First-principles data

1. triclinic InAl₃Sb₃As in P1: r²SCAN+SOC (remark: doubtful: it includes the strain energy of another functional's geometry) energy of mixing from InAl3Sb4 and InAl3As4 in the Cm structure 19.70 meV/atom
2. GaAsO4 in Pnc2: r²SCAN+rVV10 magnetic moment 0.00 μB/atom
3. In2Ga3As5 in Imm2, +3% biaxial strain in the (001) plane, other dimensions held: HSE06 calculated smallest direct gap 0.334 eV [measured: Ga0.6In0.4As (alloy, F-43m): band gap = 0.9 eV (polycrystal, direct, n-type, extrapolated to 0 K, optical absorption)]
4. trigonal MnSeF in P3m1: PBEsol+DMFT largest lasting moment of a d shell in the paramagnet 4.515 μB, largest instantaneous moment of a d shell 4.579 μB